CaTiO₃ [Imma, orthorhombic]
functional: PBE+U
unit cell volume: 233.8 Å³
number of formula units Z: 4
volume per atom: 11.69 Å³

LiMg₆Cu [I4/mmm, tetragonal]
functional: r2SCAN
unit cell volume: 312.3 Å³
number of formula units Z: 2

RhO2 [Fm-3m]
functional: PBEsol
unit cell volume (Z = 4): 114.4 Å³
volume per atom: 9.533 Å³

NaCl
functional: LDA
unit cell volume (8 atoms): 163.0 Å³
volume per atom: 20.38 Å³

Zr₄GaSi [P4/mcc, tetragonal]
functional: r2SCAN
unit cell volume (12 atoms): 238.4 Å³

MoSi [P213]
functional: PBEsol
unit cell volume (Z = 4): 113.3 Å³

W₂TaMo₃ [P4mm, tetragonal]
functional: HSEsol
unit cell volume: 93.83 Å³
number of atoms in the cell: 6

KNb₂S₄ [P6̄m2, hexagonal]
functional: r2SCAN
unit cell volume: 318.2 Å³
number of formula units Z: 2
volume per atom: 22.73 Å³

CaLaIn₄ [Imm2, orthorhombic]
functional: HISS
unit cell volume: 334.0 Å³
number of atoms in the cell: 12

Pd₇Ga [Fm3̄m, cubic]
functional: HSE06
unit cell volume: 472.1 Å³
number of atoms in the cell: 32
volume per atom: 14.75 Å³

GaPOSe₃ [P1, triclinic]
functional: LDA
unit cell volume (Z = 1): 133.9 Å³
volume per atom: 22.31 Å³

Cd₅HgSe₄Te₂ [P3m1, trigonal]
functional: HSE06
unit cell volume: 373.4 Å³
number of formula units Z: 1

MoCoSi [Cmcm, orthorhombic]
functional: PBE
unit cell volume (24 atoms): 294.0 Å³
volume per atom: 12.25 Å³

L12 LaPb3 [Pm-3m]
functional: r2SCAN
unit cell volume (Z = 1): 121.1 Å³

CrCo₃ [I4/mmm, tetragonal]
functional: SevenNet-0 (machine-learned potential)
unit cell volume: 85.71 Å³
number of formula units Z: 2

MoIr₂Cu [I4/mmm, tetragonal]
functional: LDA
unit cell volume (Z = 2): 107.7 Å³
volume per atom: 13.47 Å³

Ir₄BSi [C2/m, monoclinic]
functional: HSE06
unit cell volume: 162.3 Å³
number of atoms in the cell: 12

HfPdAl [P-62m]
functional: r2SCAN
unit cell volume: 155.8 Å³
number of atoms in the cell: 9

rock-salt YbAs
functional: r2SCAN
unit cell volume (8 atoms): 192.7 Å³

C2H6Se2 [P212121]
functional: r²SCAN+D3(BJ)
unit cell volume: 491.4 Å³
number of formula units Z: 4

ordered Ta₀.₅Nb₀.₅ [Fd3̄m, cubic]
functional: LDA
unit cell volume (16 atoms): 277.8 Å³
volume per atom: 17.36 Å³

rhombohedral Ba₂BiSbO₆
functional: r2SCAN
unit cell volume (hexagonal axes, 30 atoms): 471.6 Å³

NaAlH₄ [I4̄m2, tetragonal]
functional: PBE
unit cell volume: 146.3 Å³
number of atoms in the cell: 12

ZnPbHg₄S₂Se₄ [Cm, monoclinic]
functional: PBEsol
unit cell volume: 665.0 Å³
number of atoms in the cell: 24